Calculated properties

[r2SCAN] Ca₂SiS₄ (calcium thiosilicate) (space group No. 62), (011) face: E_surf = 0.65 J m⁻²
[r²SCAN+rVV10] BaGa2Sb2 (space group Pnma), (111) surface: E_surf = 0.66 J m⁻²
[r2SCAN] Ga₂ZnPt₂ (space group No. 164), (10-10) face: E_surf = 1.21 J m⁻²
[r²SCAN+D4] CdZn2S2Se (space group R3m), (11-20) surface, 9.8 Å film: E_surf = 0.42 J m⁻²
[r2SCAN] Zr₇B₂N₆ (space group No. 164), (10-13) face: E_surf = 2.06 J m⁻²
[r²SCAN+rVV10] Sn₂Tl₂S₃ (space group No. 15), (20-1) face, top layer TlSnS, then S: E_surf = 0.32 J m⁻²
[r2SCAN] WNbO₅ (space group No. 2), (1-10) face: E_surf = 0.75 J m⁻²
[r2SCAN] ZrTi2Ni (space group Cmcm), (041) surface, no spin: E_surf = 2.15 J m⁻²
[mBEEF] RhLaNP (space group No. 129), (100) face, slab thickness = 7.8 Å (remark: doubtful: it includes the strain energy of another functional's geometry): E_surf = 1.30 J m⁻²
[r2SCAN] GaCo₃ (space group No. 123), (110) face: E_surf = 1.79 J m⁻²
[r2SCAN] InPt₇ (space group No. 225), (110) face: E_surf = 1.69 J m⁻²
[r2SCAN] In₃Zr₁₀Sb₃ (space group No. 42), (100) face: E_surf = 1.50 J m⁻²
[r2SCAN] Na3As (space group P63/mmc), (10-10) surface, ending in half a plane of Na over Na2As: E_surf = 0.35 J m⁻²
[r2SCAN] Ga₂Co₂₁B₆ (space group No. 225), (110) face: E_surf = 2.49 J m⁻²
[r2SCAN] NiCoCr₃GeC (space group No. 216), (110) face: E_surf = 2.27 J m⁻²
[r2SCAN] Ga₂Mg₄Sr (space group No. 65), (041) face: E_surf = 0.79 J m⁻²